Rb6InP3S14 (#15), Vac_P center, 4e Wyckoff site, (x, y, z) = (0, 0.94, 0.25) by r2SCAN+rVV10 with HSE06 band edges (remark: further charges may be stable) => ZPL (e⁻ capture at q = 0) 1.21 eV, structural relaxation energy after a defect of charge 0 captures an electron 0.73 eV, mean phonon energy of the q → q − 1 electron-capture transition with q = 0 33 meV, lower bound on the electron–phonon coupling strength (Huang–Rhys S) for electron capture at defect charge 0 22.1, classical NMP barrier (e⁻ capture, initial charge state 0) 0.08 eV